Calculated properties

With DFT (PBEsol), we obtain for MgPd4Sn2Sr (R-3m, no. 166) a unit cell volume (hexagonal axes, Z = 3) of 471.0 Å³.
Calculations on Al2TiW5 (P-4m2, no. 115) with optB88-vdW yield a unit cell volume of 125.0 Å³ and a number of atoms in the cell of 8.
With MACE-MPA-0 (machine-learned potential), we obtain for Al4Co5IrTiW (Pmmm, no. 47) a unit cell volume (Z = 1) of 152.7 Å³ and a volume per atom of 12.73 Å³.
With SevenNet-l3i5 (machine-learned potential), we obtain for Mn2AlGa (P4/mmm) a unit-cell volume of 53.40 Å³, a number of formula units Z of 1 and a volume per atom of 13.35 Å³.
With r²SCAN+U, we obtain for AlCrO6Sb (P42nm, no. 102) a unit cell volume of 179.1 Å³ and a number of atoms in the cell of 18.
With AM05, we obtain for BaYCu2Sn2 (P-3m1) a cell volume V (Z = 1) of 148.3 Å³ and a volume per atom of 24.72 Å³.
With HSE06+D3, we obtain for C2H5F6N2Sb (P21/c, no. 14) a unit-cell volume (64 atoms) of 731.8 Å³.
Calculations on CsMgKTe2 (C2/m) with r2SCAN meta-GGA yield a cell volume V (Z = 4) of 870.7 Å³ and a volume per atom of 43.53 Å³.
Calculations on C2Cu2N2OS (Pm, no. 6) with rVV10 yield a unit cell volume (8 atoms) of 128.7 Å³.
Calculations on AmLaLiO6Sb (P-1, no. 2) with r2SCAN meta-GGA yield a unit-cell volume (20 atoms) of 252.8 Å³.
With r²SCAN+rVV10, we obtain for I4MgPb (P2/m, no. 10) a volume of the unit cell of 231.0 Å³, a number of atoms in the cell of 6 and a volume per atom of 38.50 Å³.
Calculations on fergusonite yttrium niobate (C2/c, no. 15) with DFT (PBE) yield a unit cell volume (24 atoms) of 302.4 Å³ and a volume per atom of 12.60 Å³.